First-principles data

cubic In4As3P [P-43m], O_As, growth conditions giving the lowest defect formation energy; r2SCAN+rVV10 with HSE06 band edges; defect formation energy of the +1 charge state for EF at the valence band edge: 1.15 eV; defect formation energy of the 0 charge state for EF at the valence band edge: 1.80 eV; defect formation energy of the -1 charge state for EF at the valence band edge: 3.04 eV
monoclinic Bi3InMo2O12 (bismuth indium molybdenum oxide) [C2/c], H_i, growth conditions giving the lowest defect formation energy; r2SCAN with HSE06 band edges; defect formation energy of the +1 charge state for EF at the valence band edge: -1.78 eV; defect formation energy of the 0 charge state for EF at the valence band edge: 1.21 eV; defect formation energy of the -1 charge state for EF at the valence band edge: 4.97 eV
Mg2C [Fm-3m], interstitial C, in the growth that favours it most; r2SCAN with HSE06 band edges (remark: further charges may be stable); defect formation energy of the +2 charge state for EF at the valence band edge: 0.41 eV
orthorhombic Sr(OH)2 [Pnma], Na_Sr, growth conditions giving the lowest defect formation energy; r2SCAN with HSE06 band edges (remark: further charges may be stable); defect formation energy of the 0 charge state for EF at the valence band edge: 1.55 eV; defect formation energy of the -1 charge state for EF at the valence band edge: 3.31 eV
tetragonal KNaNdTaO5 [P4/nmm], V_Na, growth conditions giving the lowest defect formation energy; r2SCAN with HSE06 band edges; defect formation energy of the +3 charge state for EF at the valence band edge: 0.19 eV; defect formation energy of the +2 charge state for EF at the valence band edge: 0.67 eV; defect formation energy of the 0 charge state for EF at the valence band edge: 1.95 eV; defect formation energy of the -1 charge state for EF at the valence band edge: 3.12 eV
La2ScAlO6 [P21/c], Sc vacancy, in the growth that favours it most; r2SCAN with HSE06 band edges (remark: further charges may be stable); defect formation energy of the +1 charge state for EF at the valence band edge: 3.71 eV; defect formation energy of the -1 charge state for EF at the valence band edge: 6.22 eV; defect formation energy of the -3 charge state for EF at the valence band edge: 8.43 eV
rhombohedral ZnInGaO4 (zinc indium gallium oxide) [R3m], Bi_Ga, growth conditions giving the lowest defect formation energy; r2SCAN with HSE06 band edges (remark: further charges may be stable); defect formation energy of the +1 charge state for EF at the valence band edge: 0.11 eV; defect formation energy of the 0 charge state for EF at the valence band edge: 1.63 eV
Ba3SrZn2W2O12 [R3m], N on O's site, site 9b at 0.17 0.83 0.08, in the growth that favours it most; r2SCAN with HSE06 band edges; defect formation energy of the +3 charge state for EF at the valence band edge: -1.83 eV; defect formation energy of the 0 charge state for EF at the valence band edge: 2.67 eV; defect formation energy of the -1 charge state for EF at the valence band edge: 4.29 eV
cubic In3AlAs4 (indium aluminum arsenide) [P-43m], As_i, growth conditions giving the lowest defect formation energy; r2SCAN+rVV10 with HSE06 band edges (remark: further charges may be stable); defect formation energy of the +3 charge state for EF at the valence band edge: 2.12 eV; defect formation energy of the +2 charge state for EF at the valence band edge: 2.40 eV; defect formation energy of the +1 charge state for EF at the valence band edge: 2.57 eV; defect formation energy of the 0 charge state for EF at the valence band edge: 3.00 eV; defect formation energy of the -1 charge state for EF at the valence band edge: 4.12 eV
rhombohedral TlBiS2 (thallium bismuth sulfide) [R-3m], V_S, growth conditions giving the lowest defect formation energy; r2SCAN+rVV10 with HSE06 band edges (remark: further charges may be stable); defect formation energy of the +2 charge state for EF at the valence band edge: 0.05 eV; defect formation energy of the +1 charge state for EF at the valence band edge: 0.68 eV; defect formation energy of the 0 charge state for EF at the valence band edge: 1.11 eV
monoclinic BiInS3 (bismuth indium sulfide) [P21/m], S_i, growth conditions giving the lowest defect formation energy; r2SCAN+rVV10 with HSE06 band edges (remark: further charges may be stable); defect formation energy of the +1 charge state for EF at the valence band edge: 0.40 eV; defect formation energy of the 0 charge state for EF at the valence band edge: 0.99 eV; defect formation energy of the -2 charge state for EF at the valence band edge: 3.83 eV
monoclinic MgZn2(AsO4)2 [P21/c], Al_Zn, growth conditions giving the lowest defect formation energy; r2SCAN with HSE06 band edges; defect formation energy of the +1 charge state for EF at the valence band edge: -2.45 eV; defect formation energy of the -1 charge state for EF at the valence band edge: 6.18 eV
bulk Janus 3R-MoSeS, V_Mo, growth conditions giving the lowest defect formation energy; r2SCAN+rVV10 with HSE06 band edges (remark: further charges may be stable); defect formation energy of the -4 charge state for EF at the valence band edge: 8.02 eV
Cu2ZnSiS4 [Pmn21], Zn vacancy, in the growth that favours it most; r2SCAN with HSE06 band edges (remark: further charges may be stable); defect formation energy of the -1 charge state for EF at the valence band edge: 2.18 eV; defect formation energy of the -2 charge state for EF at the valence band edge: 2.62 eV
LiBaAs [P-6m2], K on Ba's site, in the growth that favours it most; r2SCAN+rVV10 with HSE06 band edges; defect formation energy of the 0 charge state for EF at the valence band edge: 1.21 eV; defect formation energy of the -1 charge state for EF at the valence band edge: 1.22 eV
tetragonal MgCdSi2P4 [I-4], Li_Cd, growth conditions giving the lowest defect formation energy; r2SCAN with HSE06 band edges (remark: further charges may be stable); defect formation energy of the 0 charge state for EF at the valence band edge: 1.20 eV; defect formation energy of the -1 charge state for EF at the valence band edge: 1.50 eV
monoclinic AgMoO2(PO4) [P21/c], C_O, Wyck. 4e, frac. coords 0.04 0.16 0.76, defect's lowest-energy growth limit; r2SCAN with HSE06 band edges; defect formation energy of the +1 charge state for EF at the valence band edge: 2.72 eV
wolframite-type GaTaO4 [P2/c], Cl_O, 4g site at (0.23, 0.11, 0.92), under growth conditions most favorable to the defect; r2SCAN with HSE06 band edges; defect formation energy of the 0 charge state for EF at the valence band edge: 3.14 eV; defect formation energy of the -1 charge state for EF at the valence band edge: 7.85 eV
orthorhombic RbAgSe4 (rubidium silver selenide) [P212121], V_Se, 4a (0.13, 0.68, 0.62), allowed μi giving the lowest defect ΔHf; r2SCAN+rVV10 with HSE06 band edges (remark: further charges may be stable); defect formation energy of the 0 charge state for EF at the valence band edge: 0.86 eV; defect formation energy of the -1 charge state for EF at the valence band edge: 2.34 eV; defect formation energy of the -2 charge state for EF at the valence band edge: 4.01 eV
double perovskite Ba2ZnMoO6, Zn_Ba, growth conditions giving the lowest defect formation energy; r2SCAN with HSE06 band edges; defect formation energy of the +2 charge state for EF at the valence band edge: 1.30 eV; defect formation energy of the +1 charge state for EF at the valence band edge: 1.94 eV; defect formation energy of the 0 charge state for EF at the valence band edge: 2.89 eV; defect formation energy of the -1 charge state for EF at the valence band edge: 6.55 eV; defect formation energy of the -2 charge state for EF at the valence band edge: 10.35 eV
tetragonal MgZnSe2 (magnesium zinc selenide) [I-42d], Zn_Se, growth conditions giving the lowest defect formation energy; r2SCAN+rVV10 with HSE06 band edges (remark: further charges may be stable); defect formation energy of the -2 charge state for EF at the valence band edge: 9.49 eV
Cd2GeP4 [Pnma], interstitial H, in the growth that favours it most; r2SCAN with HSE06 band edges; defect formation energy of the +1 charge state for EF at the valence band edge: 0.70 eV; defect formation energy of the 0 charge state for EF at the valence band edge: 1.89 eV; defect formation energy of the -1 charge state for EF at the valence band edge: 2.65 eV
monoclinic K3PaSn2S6 (potassium protactinium tin sulfide) [C2/m], Sn_Pa, growth conditions giving the lowest defect formation energy; r2SCAN+rVV10 with HSE06 band edges; defect formation energy of the +1 charge state for EF at the valence band edge: 2.11 eV; defect formation energy of the 0 charge state for EF at the valence band edge: 1.60 eV; defect formation energy of the -1 charge state for EF at the valence band edge: 1.62 eV
Na2PbI4 [Cmmm], Pb vacancy, in the growth that favours it most; r2SCAN+rVV10 with HSE06 band edges; defect formation energy of the +2 charge state for EF at the valence band edge: 3.26 eV; defect formation energy of the +1 charge state for EF at the valence band edge: 3.26 eV; defect formation energy of the -1 charge state for EF at the valence band edge: 3.87 eV; defect formation energy of the -2 charge state for EF at the valence band edge: 5.21 eV
cubic ZnIn2S4 [Fd-3m], S_Zn, growth conditions giving the lowest defect formation energy; r2SCAN with HSE06 band edges (remark: further charges may be stable); defect formation energy of the +2 charge state for EF at the valence band edge: 0.11 eV; defect formation energy of the +1 charge state for EF at the valence band edge: 0.78 eV; defect formation energy of the 0 charge state for EF at the valence band edge: 1.65 eV; defect formation energy of the -1 charge state for EF at the valence band edge: 3.23 eV; defect formation energy of the -2 charge state for EF at the valence band edge: 5.18 eV
monoclinic V2Te2O9 [P21/c], O_i, growth conditions giving the lowest defect formation energy; r2SCAN with HSE06 band edges (remark: further charges may be stable); defect formation energy of the +4 charge state for EF at the valence band edge: -1.28 eV; defect formation energy of the +1 charge state for EF at the valence band edge: 1.59 eV; defect formation energy of the 0 charge state for EF at the valence band edge: 2.27 eV
Cu₂MgSiTe₄ [No. 121], Ho-on-Cu substitution, in the growth regime where the defect forms most readily; r2SCAN+rVV10 with HSE06 band edges (remark: further charges may be stable); defect formation energy of the +2 charge state for EF at the valence band edge: 1.52 eV; defect formation energy of the +1 charge state for EF at the valence band edge: 2.20 eV; defect formation energy of the 0 charge state for EF at the valence band edge: 3.08 eV
Na2CuH3 [Cmce], interstitial H, in equilibrium with the phases into which the crystal would decompose; r2SCAN with HSE06 band edges; defect formation energy of the +1 charge state for EF at the valence band edge: -0.31 eV; defect formation energy of the 0 charge state for EF at the valence band edge: 1.43 eV; defect formation energy of the -1 charge state for EF at the valence band edge: 3.25 eV
monoclinic LaBi3Se6 (lanthanum bismuth selenide) [P21/m], V_La, growth conditions giving the lowest defect formation energy; r2SCAN+rVV10 with HSE06 band edges; defect formation energy of the +1 charge state for EF at the valence band edge: 2.19 eV; defect formation energy of the -1 charge state for EF at the valence band edge: 2.68 eV; defect formation energy of the -3 charge state for EF at the valence band edge: 3.59 eV
orthorhombic MoO3 (molybdenum oxide) [Pna21], Sb_Mo, growth conditions giving the lowest defect formation energy; r2SCAN with HSE06 band edges; defect formation energy of the +2 charge state for EF at the valence band edge: -0.23 eV; defect formation energy of the 0 charge state for EF at the valence band edge: 2.48 eV; defect formation energy of the -1 charge state for EF at the valence band edge: 3.56 eV
LaPS4 [I41/acd], N on S's site, site 32g at 0.07 0.0 0.84, in the growth that favours it most; r2SCAN+rVV10 with HSE06 band edges; defect formation energy of the +1 charge state for EF at the valence band edge: 2.22 eV; defect formation energy of the 0 charge state for EF at the valence band edge: 2.38 eV; defect formation energy of the -1 charge state for EF at the valence band edge: 3.28 eV
tetragonal Be2SeS [I-42d], S_i, growth conditions giving the lowest defect formation energy; r2SCAN with HSE06 band edges; defect formation energy of the +2 charge state for EF at the valence band edge: 3.00 eV; defect formation energy of the +1 charge state for EF at the valence band edge: 3.40 eV; defect formation energy of the 0 charge state for EF at the valence band edge: 4.00 eV; defect formation energy of the -2 charge state for EF at the valence band edge: 10.87 eV